Calculated properties

1. Ca2 K1 Rb1 Sb2 [No. 99]: HSE unit cell volume (6 atoms) 242.4 Å³
2. Al4 Ga1 N5 [No. 71]: PET-OMAD-S (machine-learned potential) unit cell volume 170.5 Å³, number of formula units Z 2